First-principles data

We ran DFT (PBE) on YNiP in Pnma and found that its magnetic moment is 0.00 μB per atom.
When rock-salt MgSe in Fm-3m is calculated with DFT (PBEsol), the lattice constant a is 5.448 Å, the density is 4.242 g/cm³ and the mean distance to the nearest neighbour is 2.724 Å. In experiments on it, a = 5.451 Å (NaCl type) and the density is 4.2 g/cm³ (rock salt).
When cubic Ba4Cl5F3 in P-43m, #215 is calculated with DFT (PBEsol), the mean electronic relative permittivity is 2.806, the long-wavelength refractive index (mean over directions) is 1.675 and the birefringence (extraordinary less ordinary index) is 0.000.
We ran r2SCAN+U on monoclinic Be2MnO3 in Cc, #9 and found that its density is 3.90 g/cm³ and its energy above competing phases is 112 meV/atom.
When tetragonal Zr2P3S in P4mm, #99 is calculated with DFT (PBEsol), the density is 5.19 g/cm³ and the states at Fermi level is 0.23 per eV per atom.
When AgAl(SO4)2 in C2/m is calculated with r2SCAN meta-GGA, the calculated band gap is 4.11 eV.
We ran MACE-MPA-0 (machine-learned potential) on tetragonal RuNiSi4 in P4/mmm, #123 (remark: doubtful: it relaxed to a cell whose proportions differ from the given one's by over 8%) and found that its bulk modulus is 168 GPa.
When trigonal GaBNP in P3m1, #156 (at 1 GPa) is calculated with DFT-LDA, the calculated band gap is 0.00 eV.